DFT results

We ran r2SCAN on Zr3Al (Pm-3n) and found that its energy above hull is 53 meV/atom, its cohesive energy is 5.42 eV/atom, its states at Fermi level is 0.92 per eV per atom, its unenhanced Sommerfeld coefficient is 8.64 mJ/(mol K²) and its density is 5.86 g/cm³. As measured, Zr3Al (Pm-3m) has a density of 5.971 g/cm³ (X-ray density).

When WCr4Ir (F-43m) is calculated with r2SCAN, the energy above hull is 259 meV/atom, the cohesive energy is 4.68 eV/atom, the states at Fermi level is 0.95 per eV per atom, the unenhanced Sommerfeld coefficient is 13.44 mJ/(mol K²), the density is 12.93 g/cm³ and the formation energy with spin-orbit coupling is 0.157 eV/atom.